* orthorhombic Ti$_2$HfN [Cmmm, orthorhombic]: DFT (r2SCAN) a-axis thermal pressure coefficient at room temperature 2.8 MPa/K, compressive thermal stress along b per unit temperature rise in a fixed cell at room temperature 3.0 MPa/K, c-axis thermal pressure coefficient at room temperature 2.4 MPa/K